First-principles data

According to HSE06 hybrid DFT, Sb-site Sn (SnSb) in AgBa2Sb in Fm-3m, cubic has a (0/-1) thermodynamic transition level above the valence band edge of 0.00 eV and a (0/-1) thermodynamic transition level below the conduction band edge of 0.48 eV. At the r2SCAN meta-GGA level, InPr3O(100) surface in Pm-3m, cubic (outermost layer Pr2O, subsurface PrIn) shows a vacuum work function of 2.73 eV. According to r2SCAN meta-GGA, Zr4Ti5N10 in C2/m (no spin) has a heat of formation of -1.85 eV atom⁻¹. At the DFT (PBEsol) level, TeO2 in Fdd2, orthorhombic shows a static relative permittivity of 18.8. In experiments on TeO2 (P41212), the static permittivity is 23.4 (single crystal, 298 K). At the PBEsol+D3 level, K4HClBr2 in P2/m, monoclinic shows a volume per atom of 30.5 A^3/atom. At the G0W0@r2SCAN level, calcite-type ScBO3 in R-3c shows a theoretical direct QP gap (G₀W₀+SOC) of 7.59 eV and a theoretical G₀W₀+SOC gap difference Eg(direct) − Eg(fundamental) of 0.00 eV. At the r2SCAN meta-GGA level, Ga2ZnTe2S2 in P1, triclinic shows a refractive index n for polarisation along θ = 84° from z, φ = −178° from x of 2.633, a refractive index n for polarisation along θ = 56° from z, φ = 87° from x of 2.704 and a refractive index n for polarisation along θ = 35° from z, φ = −80° from x of 2.824. According to r2SCAN+rVV10, non-crystalline Ge19Te47S34 (remark: a learned potential made the glass) has a specific mass of 4.41 g/cm³. According to HSE06 + SOC, electrons in KCdSb in P4/nmm has a peak τ-scaled power factor σS²/τ at 300 K of 5.9 ×10¹⁰ W/(m K² s), a peak τ-scaled power factor σS²/τ at 600 K of 12 ×10¹⁰ W/(m K² s) and a peak τ-scaled power factor σS²/τ at 900 K of 15 ×10¹⁰ W/(m K² s). According to r2SCAN meta-GGA, Tc2VNb in Fm-3m, cubic has a volumetric mass density of 9.51 g/cm³, a formation energy ΔEcp relative to the most competing phases of 45 meV atom⁻¹, a cohesive energy (E_coh) of 6.30 eV atom⁻¹ and a DOS at EF of 0.37 per eV per atom. At the r2SCAN meta-GGA level, a film of crystalline PtTc on a-HfO2, with 2 interfacial O atoms per nm² (remark: a learned potential made the glass) shows a Φm of the separated electrode of 5.609 eV and a work of separation with slabs frozen at the interface geometry of 2.001 J m-2. At the r2SCAN+rVV10 level, Al3Au8Mg4Si in Pm-3m, cubic shows a heat of formation of -0.38 eV atom⁻¹. At the r2SCAN meta-GGA level, PbCa6O8 in Fm-3m, cubic shows an energy separation between the two highest valence bands of 0.00 eV. At the r2SCAN meta-GGA level, Al2CaSi2 in P-3m1, trigonal shows an incompressibility of 67 GPa. At the r2SCAN meta-GGA level, ScAsO4 in Cmcm (at 300 K) shows a frequency at 50% cumulative lattice thermal conductivity of 80 cm-1 and a frequency at 90% cumulative lattice thermal conductivity of 242 cm-1. According to rigid-ion Morse (force field), CaZrTi2O7 in C2 (remark: doubtful: it relaxed to a cell whose proportions differ from the given one's by over 8%) has a minimum optical phonon frequency ω_min at the Γ point (imaginary modes negative) of -55.40 cm-1.